First-principles data

When NaRuO3 (#167) is calculated with r2SCAN meta-GGA, the softest optical mode frequency at q = 0 (negative if unstable) is 93.09 cm⁻¹. We ran r2SCAN meta-GGA on Ca4Al6WO16 (#82) and found that its dominant Raman mode frequency is 969 cm⁻¹, its area percentage of the strongest Raman peak is 22, its scattering efficiency of the strongest Raman line is 25 ×10⁻⁹ per cm per sr, its summed Raman efficiency ΣS_i (all peaks) is 110 ×10⁻⁹ per cm per sr and its mean ε_∞ is 2.63.